First-principles data

Zr4AsSe5 [C2/m] by r2SCAN meta-GGA → second-order elastic constant C<sub>46</sub> -9.5 GPa
tetragonal ZrW<sub>6</sub>Mo [P4/mmm, #123] by r2SCAN meta-GGA → second-order elastic constant C<sub>11</sub> 431 GPa, second-order elastic constant C<sub>12</sub> 219 GPa, second-order elastic constant C<sub>13</sub> 174 GPa, second-order elastic constant C<sub>33</sub> 460 GPa, second-order elastic constant C<sub>44</sub> 111 GPa, second-order elastic constant C<sub>66</sub> 142 GPa
Cu2AgZn8 [C2/m] by r2SCAN meta-GGA → second-order elastic constant C<sub>44</sub> 65.3 GPa, second-order elastic constant C<sub>55</sub> 28.8 GPa, second-order elastic constant C<sub>66</sub> 61.1 GPa, second-order elastic constant C<sub>15</sub> -18.6 GPa, second-order elastic constant C<sub>25</sub> 11.3 GPa, second-order elastic constant C<sub>35</sub> 14.6 GPa
TlC3ON3 [C2/c] by r2SCAN meta-GGA → second-order elastic constant C<sub>46</sub> -1.4 GPa
wurtzite-derived BeSiN<sub>2</sub> by r2SCAN meta-GGA → second-order elastic constant C<sub>44</sub> 168 GPa, second-order elastic constant C<sub>55</sub> 160 GPa, second-order elastic constant C<sub>66</sub> 196 GPa
monoclinic AgSbO<sub>3</sub> [C2/m, #12] by r2SCAN meta-GGA → second-order elastic constant C<sub>11</sub> 229 GPa, second-order elastic constant C<sub>12</sub> 104 GPa, second-order elastic constant C<sub>13</sub> 50.9 GPa, second-order elastic constant C<sub>22</sub> 197 GPa, second-order elastic constant C<sub>23</sub> 62.9 GPa, second-order elastic constant C<sub>33</sub> 122 GPa
Cu3Co3Te2O16 [P1] by r2SCAN+U → second-order elastic constant C<sub>45</sub> 0.9 GPa, second-order elastic constant C<sub>46</sub> 2.2 GPa, second-order elastic constant C<sub>56</sub> 2.1 GPa
tetragonal La<sub>2</sub>Pt<sub>4</sub>GaSi<sub>3</sub> [P-4m2, #115] by r2SCAN meta-GGA → second-order elastic constant C<sub>11</sub> 226 GPa, second-order elastic constant C<sub>12</sub> 86.9 GPa, second-order elastic constant C<sub>13</sub> 124 GPa, second-order elastic constant C<sub>33</sub> 218 GPa, second-order elastic constant C<sub>44</sub> 69.6 GPa, second-order elastic constant C<sub>66</sub> 19.5 GPa
orthorhombic Sc<sub>3</sub>S [Cmcm, #63] by r2SCAN meta-GGA → second-order elastic constant C<sub>11</sub> 165 GPa, second-order elastic constant C<sub>12</sub> 43.1 GPa, second-order elastic constant C<sub>13</sub> 48.1 GPa, second-order elastic constant C<sub>22</sub> 117 GPa, second-order elastic constant C<sub>23</sub> 40.4 GPa, second-order elastic constant C<sub>33</sub> 133 GPa
monoclinic LaTm<sub>3</sub>S<sub>6</sub> [P2<sub>1</sub>/m, #11] by r2SCAN meta-GGA → second-order elastic constant C<sub>46</sub> -1.7 GPa
C14H11CdClN4S [P-1] by r2SCAN+rVV10 → second-order elastic constant C<sub>24</sub> -2.0 GPa, second-order elastic constant C<sub>25</sub> 0.7 GPa, second-order elastic constant C<sub>26</sub> 3.9 GPa, second-order elastic constant C<sub>34</sub> -4.4 GPa, second-order elastic constant C<sub>35</sub> 4.7 GPa, second-order elastic constant C<sub>36</sub> -3.6 GPa
C16H22Ce2O14P4 [P-1] by r2SCAN+rVV10 → second-order elastic constant C<sub>44</sub> 23.0 GPa, second-order elastic constant C<sub>55</sub> 11.4 GPa, second-order elastic constant C<sub>66</sub> 11.6 GPa, second-order elastic constant C<sub>14</sub> 4.0 GPa, second-order elastic constant C<sub>15</sub> -3.4 GPa, second-order elastic constant C<sub>16</sub> 0.1 GPa